{"formula": "monoclinic FeCuP₆", "sg": "C2/m, #12", "xc": "DFT (r2SCAN)", "plasma frequency [eV]": 2.13, "rms Fermi velocity [×10⁵ m/s]": 2.87, "resistivity times mean free path [×10⁻¹⁶ Ω m²]": 33.8, "lowest plasma frequency [eV]": 1.59, "highest plasma frequency [eV]": 2.43, "resistivity times mean free path along best axis [×10⁻¹⁶ Ω m²]": 26.7}